First-principles data

r²SCAN predicts that Sc4SbTe3 [I4/mmm] has an electron-phonon coupling parameter λ$_{ep}$ of 0.40, a proportion of the total e-ph coupling strength λ carried by the three lowest-lying branches of 16 %, a superconducting transition temperature of 0.25 K, a T$_{c}$ (anisotropic) of 0.72 K, a McMillan T$_{c}$ of 0.29 K and a superconducting transition temperature from the Allen–Dynes formula of 0.29 K.
PBEsol+SOC gives CdI2-type titanium ditelluride an electron-phonon coupling parameter λ$_{ep}$ of 0.37, a proportion of the total e-ph coupling strength λ carried by the three lowest-lying branches of 30 %, a superconducting transition temperature of 0.12 K, a T$_{c}$ (anisotropic) of 0.18 K, a McMillan T$_{c}$ of 0.14 K and a superconducting transition temperature from the Allen–Dynes formula of 0.15 K.
PBEsol+SOC predicts that Cu3SbSe4 [I-42m] has an electron-phonon coupling parameter λ$_{ep}$ of 0.27, a proportion of the total e-ph coupling strength λ carried by the three lowest-lying branches of 25 %, a superconducting transition temperature of 0.00 K, a T$_{c}$ (anisotropic) of 0.00 K, a Sommerfeld constant γ including the electron-phonon factor (1 + λ) of 7.2 mJ/(K² mol of formula units) and a spin-summed density of states at the Fermi energy of 0.30 per eV per atom.
r²SCAN gives tetradymite-type Hf$_{2}$PTe$_{2}$ an electron-phonon coupling parameter λ$_{ep}$ of 0.38, a proportion of the total e-ph coupling strength λ carried by the three lowest-lying branches of 38 %, a superconducting transition temperature of 0.16 K, a T$_{c}$ (anisotropic) of 0.17 K, a McMillan T$_{c}$ of 0.18 K and a superconducting transition temperature from the Allen–Dynes formula of 0.18 K.
r²SCAN predicts that tetragonal TiW$_{7}$ [No. 123] has an electron-phonon coupling parameter λ$_{ep}$ of 0.17, a proportion of the total e-ph coupling strength λ carried by the three lowest-lying branches of 15 %, a superconducting transition temperature of 0.00 K, a T$_{c}$ (anisotropic) of 0.00 K, a Sommerfeld constant γ including the electron-phonon factor (1 + λ) of 7.6 mJ/(K² mol of formula units) and a spin-summed density of states at the Fermi energy of 0.34 per eV per atom.
r²SCAN predicts that orthorhombic Ca$_{2}$Ni$_{2}$Rh [No. 71] has an electron-phonon coupling parameter λ$_{ep}$ of 0.14, a proportion of the total e-ph coupling strength λ carried by the three lowest-lying branches of 32 %, a superconducting transition temperature of 0.00 K, a T$_{c}$ (anisotropic) of 0.00 K, a Sommerfeld constant γ including the electron-phonon factor (1 + λ) of 5.2 mJ/(K² mol of formula units) and a spin-summed density of states at the Fermi energy of 0.39 per eV per atom.
r²SCAN gives rhombohedral CoNiSi$_{4}$ [No. 166] an electron-phonon coupling parameter λ$_{ep}$ of 0.22, a proportion of the total e-ph coupling strength λ carried by the three lowest-lying branches of 30 %, a superconducting transition temperature of 0.00 K, a T$_{c}$ (anisotropic) of 0.00 K, a Sommerfeld constant γ including the electron-phonon factor (1 + λ) of 2.9 mJ/(K² mol of formula units) and a spin-summed density of states at the Fermi energy of 0.17 per eV per atom.
r²SCAN predicts that Tm2AlSi2 [Immm] has an electron-phonon coupling parameter λ$_{ep}$ of 0.46, a proportion of the total e-ph coupling strength λ carried by the three lowest-lying branches of 22 %, a superconducting T$_{c}$ without 4f moments of 0.91 K, a superconducting transition temperature from an anisotropic calculation without 4f moments of 1.3 K, a superconducting transition temperature from the McMillan equation without 4f moments of 1.1 K and a superconducting transition temperature from the Allen–Dynes equation without 4f moments of 1.1 K.
r²SCAN gives fluorite-type PtSn2 [Fm-3m] an electron-phonon coupling parameter λ$_{ep}$ of 0.34, a proportion of the total e-ph coupling strength λ carried by the three lowest-lying branches of 66 %, a superconducting transition temperature of 0.00 K, a T$_{c}$ (anisotropic) of 0.00 K, a Sommerfeld constant γ including the electron-phonon factor (1 + λ) of 2.9 mJ/(K² mol of formula units) and a spin-summed density of states at the Fermi energy of 0.30 per eV per atom.
PBEsol+SOC gives cubic SrPt$_{2}$ [No. 227] an electron-phonon coupling parameter λ$_{ep}$ of 0.45, a proportion of the total e-ph coupling strength λ carried by the three lowest-lying branches of 26 %, a superconducting transition temperature of 0.50 K, a T$_{c}$ (anisotropic) of 0.60 K, a McMillan T$_{c}$ of 0.55 K and a superconducting transition temperature from the Allen–Dynes formula of 0.56 K. Measurements on it find a superconducting temperature of 0.7 K (C15).
r²SCAN predicts that hexagonal zirconium monophosphide has an electron-phonon coupling parameter λ$_{ep}$ of 0.25, a proportion of the total e-ph coupling strength λ carried by the three lowest-lying branches of 18 %, a superconducting transition temperature of 0.00 K, a T$_{c}$ (anisotropic) of 0.00 K, a Sommerfeld constant γ including the electron-phonon factor (1 + λ) of 1.9 mJ/(K² mol of formula units) and a spin-summed density of states at the Fermi energy of 0.32 per eV per atom.
r²SCAN predicts that tetragonal RuRh$_{2}$Ga$_{3}$ [No. 123] has an electron-phonon coupling parameter λ$_{ep}$ of 0.26, a proportion of the total e-ph coupling strength λ carried by the three lowest-lying branches of 46 %, a superconducting transition temperature of 0.00 K, a T$_{c}$ (anisotropic) of 1.6 K, a Sommerfeld constant γ including the electron-phonon factor (1 + λ) of 4.6 mJ/(K² mol of formula units) and a spin-summed density of states at the Fermi energy of 0.26 per eV per atom.